Computed values

DFT-r2SCAN predicts that a (01-18) slab of Ti3Ni4Zn [R-3m, No. 166] has a vacuum work function of 4.17 eV.
DFT-r2SCAN predicts that the (10-1) surface of TaNbSe3 [P21/m] has a vacuum work function of 4.61 eV.
DFT-r2SCAN gives a (100) slab of Co21Ge2B6 [Fm-3m, No. 225] (4 Co termination above 4 Co and Co5B4) a vacuum work function of 4.52 eV.
HSE12 predicts that a (11-20) slab of SrCu2Sn [R-3m, No. 166] (slab thickness = 8.9 Å) (remark: doubtful: this k-mesh is coarse for a metal) has a vacuum work function of 3.56 eV.
DFT-PBEsol gives the (100) surface of VNbO4 [P-421m] (4.7 Å film) a vacuum work function of 5.06 eV.
HISS gives a (11-20) slab of Zr2S [P-3m1, No. 164] (slab thickness = 14.1 Å) a vacuum work function of 3.14 eV.
DFT-r2SCAN predicts that a (312) slab of Fe2Be [I4/mcm, No. 140] has a vacuum work function of 4.49 eV.
DFT-r2SCAN gives a (311) slab of Sc2FeRh5B2 [P4/mbm, No. 127] a vacuum work function of 4.22 eV.
rVV10 predicts that a 2D sheet of Ni3GaTe2 (bilayer, 0° twist, Te atop Te) has a vacuum work function of 4.44 eV.
r2SCAN+rVV10 gives a 2D sheet of Sb2CrS6 [C2/m, No. 12] (2-layer-thick film) a vacuum work function of 5.58 eV.
DFT-r2SCAN gives a (0001) slab of shandite Ni3Pb2S2 (Pb termination above S) a vacuum work function of 3.84 eV.
r2SCAN+SOC gives a (010) slab of VW4Si10 [Fmmm, No. 69] (slab thickness = 7.8 Å) a vacuum work function of 4.53 eV.